Zn3In2Te6 (R3), at 300 K by r²SCAN+rVV10 -> cubic forces at classical thermal displacements percent of harmonic 20, four phonon percent of heat carrying phonons scattering 10, tunnelling percent of conductivity 2
hexagonal BaBr2, at a temperature of 300 K by r²SCAN+rVV10 -> cubic forces at classical thermal displacements percent of harmonic 21, four phonon percent of heat carrying phonons scattering 16, tunnelling percent of conductivity 27
Ca2Sn3O8 (P6_3mc), at a temperature of 300 K by DFT (r2SCAN) -> cubic forces at classical thermal displacements percent of harmonic 15, four phonon percent of heat carrying phonons scattering 4, tunnelling percent of conductivity 6
AgInGa4Te8 (C2), at a temperature of 600 K by r²SCAN+rVV10 -> cubic forces at classical thermal displacements percent of harmonic 28, four phonon percent of heat carrying phonons scattering 21, tunnelling percent of conductivity 9
Y2MnTe4 (Fd-3m), at a temperature of 300 K by r²SCAN+rVV10 -> cubic forces at classical thermal displacements percent of harmonic 21, four phonon percent of heat carrying phonons scattering 14, tunnelling percent of conductivity 5
TlMnF4 (C2/c), at a temperature of 300 K by r²SCAN+U -> cubic forces at classical thermal displacements percent of harmonic 20, four phonon percent of heat carrying phonons scattering 28, tunnelling percent of conductivity 36
ordered Cd0.5Zn0.5Se (P-4m2), at a temperature of 300 K by r²SCAN+rVV10 -> cubic forces at classical thermal displacements percent of harmonic 22, four phonon percent of heat carrying phonons scattering 20, tunnelling percent of conductivity 1
YScGe2O7 (C2), at 300 K by DFT (r2SCAN) -> cubic forces at classical thermal displacements percent of harmonic 15
ZrF4 (P4_2/m), at a temperature of 300 K by DFT (r2SCAN) -> cubic forces at classical thermal displacements percent of harmonic 15, four phonon percent of heat carrying phonons scattering 6, tunnelling percent of conductivity 17
InAl2N3 (Cmc2_1), at a temperature of 300 K by DFT (r2SCAN) -> cubic forces at classical thermal displacements percent of harmonic 13, four phonon percent of heat carrying phonons scattering 3, tunnelling percent of conductivity 0.00
SiAsSe (Pnna), at 300 K by r²SCAN+rVV10 -> cubic forces at classical thermal displacements percent of harmonic 15, four phonon percent of heat carrying phonons scattering 9, tunnelling percent of conductivity 2
Sr3ZnON2 (P4/mmm), at 600 K by DFT (r2SCAN) -> cubic forces at classical thermal displacements percent of harmonic 27, four phonon percent of heat carrying phonons scattering 19, tunnelling percent of conductivity 12
orthorhombic perovskite SrHfO3 (Pnma), at a temperature of 300 K by DFT (r2SCAN) -> cubic forces at classical thermal displacements percent of harmonic 14, four phonon percent of heat carrying phonons scattering 10, tunnelling percent of conductivity 12
SbTe (P-3m1), at a temperature of 300 K by r²SCAN+rVV10 -> cubic forces at classical thermal displacements percent of harmonic 21, four phonon percent of heat carrying phonons scattering 13, tunnelling percent of conductivity 12
Li6TeO6 (R-3), at a temperature of 300 K by DFT (r2SCAN) -> cubic forces at classical thermal displacements percent of harmonic 17, four phonon percent of heat carrying phonons scattering 23, tunnelling percent of conductivity 17
high-temperature monoclinic BiPO4, at a temperature of 300 K by DFT (r2SCAN) -> cubic forces at classical thermal displacements percent of harmonic 13, four phonon percent of heat carrying phonons scattering 15, tunnelling percent of conductivity 7
EuCuTeO6 (P-31c), at a temperature of 600 K by DFT (r2SCAN) -> cubic forces at classical thermal displacements percent of harmonic 22, four phonon percent of heat carrying phonons scattering 6, tunnelling percent of conductivity 8
AlSbO4 (I4_1md), at a temperature of 600 K by DFT (r2SCAN) -> cubic forces at classical thermal displacements percent of harmonic 16, four phonon percent of heat carrying phonons scattering 4, tunnelling percent of conductivity 5
Na2MgSiO4 (Pc), at a temperature of 600 K by DFT (r2SCAN) -> cubic forces at classical thermal displacements percent of harmonic 22, four phonon percent of heat carrying phonons scattering 17, tunnelling percent of conductivity 25
AgNiAlF6 (P-31c), at a temperature of 600 K by r²SCAN+U -> cubic forces at classical thermal displacements percent of harmonic 25, four phonon percent of heat carrying phonons scattering 26, tunnelling percent of conductivity 36
DyBi2O4Cl (P4/mmm), at a temperature of 600 K by DFT (r2SCAN) -> cubic forces at classical thermal displacements percent of harmonic 21, four phonon percent of heat carrying phonons scattering 13, tunnelling percent of conductivity 10
BaAgAuGeS4 (C2), at a temperature of 300 K by r²SCAN+rVV10 -> cubic forces at classical thermal displacements percent of harmonic 21, four phonon percent of heat carrying phonons scattering 23, tunnelling percent of conductivity 11
TeO2 (C2), at 300 K by DFT (r2SCAN) -> cubic forces at classical thermal displacements percent of harmonic 15, four phonon percent of heat carrying phonons scattering 18, tunnelling percent of conductivity 21
Na2BeGeO4 (P2_1/c), at a temperature of 300 K by DFT (r2SCAN) -> cubic forces at classical thermal displacements percent of harmonic 16, four phonon percent of heat carrying phonons scattering 15, tunnelling percent of conductivity 15
LiSrC3O3N3 (C2/c), at a temperature of 600 K by DFT (r2SCAN) -> cubic forces at classical thermal displacements percent of harmonic 16, four phonon percent of heat carrying phonons scattering 21, tunnelling percent of conductivity 41
alpha-Na3AlH6, at a temperature of 300 K by DFT (r2SCAN) -> cubic forces at classical thermal displacements percent of harmonic 22, four phonon percent of heat carrying phonons scattering 18, tunnelling percent of conductivity 18
Na4SiO4 (P-1), at a temperature of 600 K by DFT (r2SCAN) -> cubic forces at classical thermal displacements percent of harmonic 24, four phonon percent of heat carrying phonons scattering 22, tunnelling percent of conductivity 43
Sr4GaRuO8 (Cmmm), at a temperature of 600 K by DFT (r2SCAN) -> cubic forces at classical thermal displacements percent of harmonic 22, four phonon percent of heat carrying phonons scattering 20, tunnelling percent of conductivity 24
SnVO(PO4) (P-1), at 600 K by r²SCAN+U -> cubic forces at classical thermal displacements percent of harmonic 19, four phonon percent of heat carrying phonons scattering 25, tunnelling percent of conductivity 37
CaNiRuO6 (C2), at 300 K by r²SCAN+U -> cubic forces at classical thermal displacements percent of harmonic 16, four phonon percent of heat carrying phonons scattering 7, tunnelling percent of conductivity 5
Tb7CoI12 (R-3), at a temperature of 300 K by r²SCAN+rVV10 -> cubic forces at classical thermal displacements percent of harmonic 20, four phonon percent of heat carrying phonons scattering 7, tunnelling percent of conductivity 11
RbLiO (Pnma), at a temperature of 300 K by DFT (r2SCAN) -> cubic forces at classical thermal displacements percent of harmonic 21, four phonon percent of heat carrying phonons scattering 19, tunnelling percent of conductivity 10